## NaTbP2S6 (P-1, triclinic)
r2SCAN results
B/G: 1.76
P-wave velocity VP: 4.02 km/s
transverse sound velocity: 2.29 km/s
average acoustic velocity: 2.54 km/s
Debye temperature θD: 267 K
minimum lattice contribution to the thermal conductivity: 0.60 W m⁻¹ K⁻¹